Q: What does r2SCAN give for IrPd₂Zn₅ intermetallic (I4/mmm)?
A: The unit-cell volume (16 atoms) is 221.0 Å³.

Q: What does PBEsol give for TiSc₂SbO₆ (R3)?
A: The unit-cell volume (hexagonal axes, Z = 3) is 364.0 Å³ and the volume per atom is 12.13 Å³.

Q: What does PET-OMAD-S (machine-learned potential) give for antifluorite K2O (Fm-3m)?
A: The unit-cell volume is 253.9 Å³, the number of atoms in the cell is 12 and the volume per atom is 21.16 Å³.

Task: estimate the r2SCAN result for LaCoNi4 (Cmmm).
Answer: unit-cell volume 170.6 Å³ and number of formula units Z 2

Q: What does HSE06 give for NaHTeO₃ (P1̄)?
A: The unit-cell volume is 186.6 Å³, the number of formula units Z is 2 and the volume per atom is 15.55 Å³.

Task: estimate the r2SCAN+rVV10 result for BaSrNi intermetallic (C2/m).
Answer: unit-cell volume (Z = 4) 477.7 Å³

Task: estimate the r2SCAN result for RuAu₃ intermetallic (Pm3̄m).
Answer: unit-cell volume 66.17 Å³ and number of atoms in the cell 4

Q: What does vdW-DF3-opt2 give for AlB2-type uranium diboride?
A: The unit-cell volume (Z = 1) is 32.82 Å³ and the volume per atom is 10.94 Å³.

Task: estimate the Tersoff (force field) result for Ge₉Si (R3m).
Answer: unit-cell volume (hexagonal axes) 670.4 Å³ and number of formula units Z 3

Q: What does r2SCAN give for Sc2CSe (Fd-3m)?
A: The unit-cell volume (Z = 16) is 1044 Å³.

Q: What does rVV10 give for AuAlSe2 (Pccm)?
A: The unit-cell volume is 209.4 Å³ and the number of atoms in the cell is 8.

Q: What does r2SCAN give for Mn2TiO6 (P21)?
A: The unit-cell volume (18 atoms) is 174.6 Å³.

Q: What does PBE+D3 give for α-cristobalite SiO2 (P41212)?
A: The unit-cell volume is 167.2 Å³, the number of atoms in the cell is 12 and the volume per atom is 13.93 Å³.

Task: estimate the r2SCAN result for V₂RhAl₂ intermetallic (I4/mmm).
Answer: unit-cell volume (Z = 2) 137.0 Å³

Q: What does MACE-MPA-0 (machine-learned potential) give for TbTlS2 (R-3m)?
A: The unit-cell volume (hexagonal axes) is 321.6 Å³, the number of atoms in the cell is 12 and the volume per atom is 26.80 Å³.

Q: What does HSE06 give for InGeSe (R3̄m)?
A: The unit-cell volume (hexagonal axes, Z = 6) is 524.9 Å³.

Task: estimate the PBEsol result for AlGa₂AsTe₃ (Cm).
Answer: unit-cell volume (Z = 2) 393.3 Å³

Q: What does PBEsol give for AuCuSn intermetallic (I4/mmm)?
A: The unit-cell volume (12 atoms) is 212.8 Å³.

Q: What does HSE06 give for CaPbTe2 (Cmmm)?
A: The unit-cell volume (Z = 2) is 269.3 Å³.

Task: estimate the r2SCAN result for BeH₂ (beryllium hydride) (I4̄2d).
Answer: unit-cell volume (Z = 4) 96.96 Å³

Q: What does PBEsol give for Mg₃Cd₂Zn₃O₈ (magnesium cadmium zinc oxide) (Cm)?
A: The unit-cell volume (32 atoms) is 412.5 Å³.

Q: What does PBE give for HfZrCN (P4/mmm)?
A: The unit-cell volume (4 atoms) is 49.45 Å³.

Task: estimate the PET-OMAD-S (machine-learned potential) result for TiMoN₂ (titanium molybdenum nitride) (P6̄m2).
Answer: unit-cell volume 37.96 Å³, number of formula units Z 1 and volume per atom 9.490 Å³

Q: What does HSE06 give for KLaTiO4 (P4/nmm)?
A: The unit-cell volume is 198.1 Å³ and the number of atoms in the cell is 14.

Task: estimate the r2SCAN result for Mo₂Pt intermetallic (I4₁/amd).
Answer: unit-cell volume (24 atoms) 367.4 Å³

Q: What does HSE06 give for ScAuSnS₄ (scandium gold tin sulfide) (Imma)?
A: The unit-cell volume (Z = 4) is 613.9 Å³.

Q: What does r2SCAN+rVV10 give for KAuS₂O₈ (C2/c)?
A: The unit-cell volume (Z = 4) is 643.7 Å³.

Task: estimate the PBEsol result for Ca₂SiTe₂Se₂ (Cmmm).
Answer: unit-cell volume (Z = 2) 419.4 Å³ and volume per atom 29.96 Å³

Q: What does PET-OMAD-S (machine-learned potential) give for YRhAu₂ intermetallic (P4/mmm)?
A: The unit-cell volume (4 atoms) is 70.09 Å³.

Task: estimate the r2SCAN result for CdIn4As4Se (R3m).
Answer: unit-cell volume (hexagonal axes, Z = 3) 857.7 Å³ and volume per atom 28.59 Å³

Task: estimate the r2SCAN result for SrBeO₂ (strontium beryllium oxide) (Cmce).
Answer: unit-cell volume 366.1 Å³ and number of atoms in the cell 32

Task: estimate the r2SCAN result for Mg₄Rh₂AgAu intermetallic (R3̄m).
Answer: unit-cell volume (hexagonal axes, 24 atoms) 382.6 Å³ and volume per atom 15.94 Å³